First-principles data

formula, symmetry, case, theory, remark, result
AuKO₂, Cmcm, +0.75% (001) biaxial strain, HSE06+BSE, -, binding energy of the lowest direct exciton 2.293 eV
Rb₃NpO₄(OH)₂·H₂O, P2₁/c, -, DFT-r2SCAN, -, volume 14.6 Å³/atom
C₂H₃CuN₄S, P2₁/c, conduction electrons, HSE06 + SOC, "The electrons are so heavy that they may hop rather than move in bands, which the calculation assumes", Seebeck coefficient at 300 K (doping 1e+18 per cm³) -760 μV/K; Seebeck coefficient at 300 K (doping 1e+19 per cm³) -561 μV/K; Seebeck coefficient at 300 K (doping 1e+20 per cm³) -362 μV/K; Seebeck coefficient at 300 K (doping 1e+21 per cm³) -161 μV/K
AuCl, P4₂/ncm, -, r²SCAN+rVV10, -, hole mass (in the ab plane) 0.54 m_e; hole mass (along c) 12 m_e
CoMo₅Nb₂, Pmmm, -, HISS, -, net magnetic moment 0.22 μB/atom
Au₄CaSr₂Zn₃, P4̄m2, -, DFT-r2SCAN, -, unscreened plasma energy of free electrons 4.14 eV; least unscreened plasma energy over polarisations 3.55 eV; lowest plasmon 8.78 eV; plasmonic quality −ε1/ε2 at 633 nm 0.82; sunlight absorbed by an opaque piece 29 %; daylight through a 10 nm film 35 %
NaGaSn3, Pnma, temperature: 300, "Boltzmann equation in PET-MAD, on a structure that the potential relaxed and DFT didn't", -, share of the lattice thermal conductivity that is tunnelling between modes at 300 K by the Boltzmann equation in a learned potential 11.05 %; share of the heat-carrying phonons' scattering that is by four-phonon collisions at 300 K by the Boltzmann equation in a learned potential 10.9 %; free path beyond which half of the heat is carried at 300 K by the Boltzmann equation in a learned potential 32.4 nm; lattice thermal conductivity along a at 300 K by the Boltzmann equation in a learned potential 1.16 W/(m K); lattice thermal conductivity along b at 300 K by the Boltzmann equation in a learned potential 1.81 W/(m K); lattice thermal conductivity along c at 300 K by the Boltzmann equation in a learned potential 1.50 W/(m K)
Ca2Pd5Ge2, P4/mmm, -, DFT-r2SCAN, -, states at the Fermi level 0.50 per eV per atom